First-principles data

Formula  Space group  Method  Result
Sc12ZnIn3  P4/mmm  r2SCAN  Zn-site Vzz -0.22 ×10²¹ V/m²; ηQ(Zn) 0.00; magnitude of the Zn quadrupole coupling constant 0.637 MHz; maximum zinc nuclear quadrupole resonance (NQR) frequency 0.191 MHz
tetragonal CaHfTiPt2  I-4m2  r2SCAN  Ca-site Vzz 1.64 ×10²¹ V/m²; ηQ(Ca) 0.00; magnitude of the Ca quadrupole coupling constant 1.62 MHz; maximum calcium nuclear quadrupole resonance (NQR) frequency 0.346 MHz; ηQ(Hf) 0.00
orthorhombic KNaP3  Fmmm  r2SCAN  K-site Vzz -1.24 ×10²¹ V/m²; ηQ(K) 0.54; magnitude of the K quadrupole coupling constant 1.81 MHz; maximum potassium nuclear quadrupole resonance (NQR) frequency 0.946 MHz; Na-site Vzz 0.67 ×10²¹ V/m²; ηQ(Na) 0.07
monoclinic SrRhPb  C2/m  r2SCAN  Sr-site Vzz -5.29 ×10²¹ V/m²; ηQ(Sr) 0.17; magnitude of the Sr quadrupole coupling constant 39.0 MHz; maximum strontium nuclear quadrupole resonance (NQR) frequency 6.48 MHz; Rh-site Vzz 6.08 ×10²¹ V/m²; ηQ(Rh) 0.11
monoclinic TlPbVO5  C2/c  r2SCAN  Tl-site Vzz -48.1 ×10²¹ V/m²; ηQ(Tl) 0.26; Pb-site Vzz -28.9 ×10²¹ V/m²; ηQ(Pb) 0.96; V-site Vzz 1.13 ×10²¹ V/m²; ηQ(V) 0.16
tetragonal LiSi2B  P42/nmc  r2SCAN  Li-site Vzz -0.077 ×10²¹ V/m²; ηQ(Li) 0.88; magnitude of the Li quadrupole coupling constant 0.074 MHz; maximum lithium nuclear quadrupole resonance (NQR) frequency 0.042 MHz; B-site Vzz 0.30 ×10²¹ V/m²; ηQ(B) 0.21
RbNa2NiO2  I4/mmm  r2SCAN  Rb-site Vzz -2.15 ×10²¹ V/m²; ηQ(Rb) 0.37; magnitude of the Rb quadrupole coupling constant 6.94 MHz; maximum rubidium nuclear quadrupole resonance (NQR) frequency 3.55 MHz; Na-site Vzz 2.44 ×10²¹ V/m²; ηQ(Na) 0.22
Ba4FePu3O12  P-1  r²SCAN+U  Fe-site Vzz 5.97 ×10²¹ V/m²; ηQ(Fe) 0.67
hexagonal Y3Mg3RhPdCu  P-6  r2SCAN  Rh-site Vzz 8.90 ×10²¹ V/m²; ηQ(Rh) 0.00; Pd-site Vzz 6.36 ×10²¹ V/m²; ηQ(Pd) 0.00; magnitude of the Pd quadrupole coupling constant 101 MHz; maximum palladium nuclear quadrupole resonance (NQR) frequency 30.4 MHz
ScNiAs  Pnma  r2SCAN  Sc-site Vzz -1.32 ×10²¹ V/m²; ηQ(Sc) 0.55; magnitude of the Sc quadrupole coupling constant 7.01 MHz; maximum scandium nuclear quadrupole resonance (NQR) frequency 1.46 MHz; Ni-site Vzz 1.41 ×10²¹ V/m²; ηQ(Ni) 0.69
tetragonal RhMoO4  I41md  r²SCAN+U  Rh-site Vzz -2.00 ×10²¹ V/m²; ηQ(Rh) 0.34; Mo-site Vzz -7.68 ×10²¹ V/m²; ηQ(Mo) 0.13; magnitude of the Mo quadrupole coupling constant 4.09 MHz; maximum molybdenum nuclear quadrupole resonance (NQR) frequency 1.22 MHz
hexagonal La2AuAl3  P63/mmc  r2SCAN  La-site Vzz 17.8 ×10²¹ V/m²; ηQ(La) 0.00; magnitude of the La quadrupole coupling constant 88.8 MHz; maximum lanthanum nuclear quadrupole resonance (NQR) frequency 19.0 MHz; Al-site Vzz 1.56 ×10²¹ V/m²; ηQ(Al) 0.23